DFT (r2SCAN) run on trigonal BiTiTaO6 (P-31c), (10-10)-oriented surface, terminated by a half-occupied layer of Bi2O4 over TiTa, from the bulk band edges finished: surface ionization energy = 5.5 eV
r²SCAN+U run on monoclinic V2O3 finished: elastic constant (C46) = -17.5 GPa